formula  space group  theory  result
V2O5  P4/nmm  DFT-HSE06  volume of the unit cell (Z = 2) 195.9 Å³
CdGeN2  I-4m2  DFT-r2SCAN  volume of the unit cell (8 atoms) 163.3 Å³